When triclinic Sr₂Ru₇O₁₈ (space group #2) is calculated with r²SCAN, the volume of the conventional unit cell is 315.6 Å³, the number of atoms in the cell is 27 and the volume per atom is 11.69 Å³. We ran r2SCAN+rVV10 on orthorhombic Zn₂In₂N₃F (space group #26) and found that its unit cell volume (16 atoms) is 227.5 Å³ and its volume per atom is 14.22 Å³. We ran r²SCAN on tetragonal thorium nitride bromide (ThNBr) (space group #129) (remark: doubtful: it relaxed to a cell whose proportions differ from the given one's by over 8%) and found that its unit cell volume is 135.0 Å³, its number of atoms in the cell is 6 and its volume per atom is 22.50 Å³. When tetragonal GaTiTe (space group #129) is calculated with r²SCAN, the unit cell volume (6 atoms) is 117.7 Å³ and the volume per atom is 19.61 Å³. We ran PBEsol on orthorhombic Ag₅BiS₄Cl₂ (space group #38) and found that its unit-cell volume (24 atoms) is 538.1 Å³ and its volume per atom is 22.42 Å³. We ran rev-vdW-DF2 on chalcopyrite zinc tin arsenide and found that its unit cell volume (16 atoms) is 423.6 Å³. We ran r2SCANh on orthorhombic CsLu₃O₅ (space group #63) and found that its cell volume V is 560.5 Å³ and its number of atoms in the cell is 36. When trigonal ordered Cd₀.₅Zn₀.₅Se (space group #156) is calculated with PBE+D3, the unit cell volume is 101.6 Å³, the number of atoms in the cell is 4 and the volume per atom is 25.40 Å³. When cubic lead nickelate (PbNiO₃) (space group #221) is calculated with AM05+U, the volume of the unit cell is 51.60 Å³ and the number of formula units Z is 1. We ran r²SCAN on tetragonal neodymium cuprate (Nd₂CuO₄) (space group #139) and found that its conventional cell volume is 184.3 Å³ and its number of atoms in the cell is 14. We ran PET-OMAD-S (machine-learned potential) on Sn3SeTe2 (space group P-3m1) and found that its unit cell volume is 176.0 Å³ and its number of formula units Z is 1. We ran r²SCAN on cubic ZrNiPtIn (space group #216) and found that its cell volume V is 269.9 Å³ and its number of formula units Z is 4. We ran PBEsol on Zr2Mo2C3 (space group R-3m) and found that its unit cell volume (hexagonal axes, 21 atoms) is 260.9 Å³. When GeSiC2 (space group R3m) is calculated with optB88-vdW, the volume of the conventional unit cell (hexagonal axes, 12 atoms) is 139.3 Å³ and the volume per atom is 11.61 Å³. We ran HSE06 on Pd3CuAg2O6 (space group P2/m) and found that its unit cell volume is 155.2 Å³ and its number of formula units Z is 1. When triclinic PdAg₄Au₇ (space group #2) is calculated with r²SCAN, the conventional cell volume (Z = 1) is 206.0 Å³ and the volume per atom is 17.17 Å³. When orthorhombic Si₂CAs₄ (space group #41) is calculated with r²SCAN, the unit cell volume (28 atoms) is 678.2 Å³. We ran r²SCAN on rhombohedral Na₂BaSr₂Sn₂ (space group #166) and found that its volume of the unit cell (hexagonal axes, 21 atoms) is 770.9 Å³. When orthorhombic dicobalt carbide (Co₂C) (space group #58) is calculated with r²SCAN, the unit-cell volume (Z = 2) is 53.49 Å³. We ran EAM (force field) on orthorhombic CoPt₆Pd₅ (space group #65) and found that its unit-cell volume is 347.1 Å³, its number of formula units Z is 2 and its volume per atom is 14.46 Å³. We ran LDA on CoPd (space group P4/mmm) and found that its cell volume V is 24.64 Å³ and its number of atoms in the cell is 2. We ran PET-OMAD-S (machine-learned potential) on monoclinic ZrTiWSi₆ (space group #3) and found that its unit-cell volume (9 atoms) is 129.2 Å³ and its volume per atom is 14.36 Å³. When tetragonal KSr₄Co₁₀As₁₀ (space group #87) is calculated with PBE, the cell volume (50 atoms) is 930.5 Å³ and the volume per atom is 18.61 Å³. We ran r²SCAN on trigonal Hg₂Ti₄N₃ (space group #164) and found that its cell volume is 115.0 Å³ and its number of formula units Z is 1. We ran LDA on 3C-silicon carbide (space group #216) and found that its cell volume is 81.73 Å³, its number of formula units Z is 4 and its volume per atom is 10.22 Å³. When rhombohedral Ag₃Mg₂In₃S₈ (space group #166) is calculated with r²SCAN, the unit cell volume (hexagonal axes, Z = 3) is 933.1 Å³. When rhombohedral Li₃AuS₂ (space group #155) is calculated with PBEsol (remark: doubtful), the cell volume V (hexagonal axes) is 390.3 Å³ and the number of atoms in the cell is 18. When cubic BaSrAgP (space group #216) is calculated with LDA, the cell volume is 428.4 Å³, the number of atoms in the cell is 16 and the volume per atom is 26.78 Å³. We ran PBEsol on CsMoF3 (space group Pm-3m) and found that its volume of the unit cell is 87.68 Å³, its number of formula units Z is 1 and its volume per atom is 17.54 Å³. When rhombohedral cesium tin bromide (CsSnBr₃) (space group #166) is calculated with PBE, the unit-cell volume (hexagonal axes) is 614.0 Å³ and the number of formula units Z is 3. We ran r²SCAN on Nb3Mo2Mn (space group Cmmm) and found that its volume of the conventional unit cell is 392.9 Å³ and its number of formula units Z is 4. We ran PET-OMAD-S (machine-learned potential) on half-Heusler YNiBi (space group #216) and found that its conventional cell volume (Z = 4) is 261.1 Å³.